With r²SCAN, we obtain for monoclinic IrYb2Ge2 in C2/m an elastic constant C11 of 143 GPa, an elastic constant C12 of 50.9 GPa, an elastic constant C13 of 49.4 GPa, an elastic constant C22 of 157 GPa, an elastic constant C23 of 68.7 GPa and an elastic constant C33 of 145 GPa.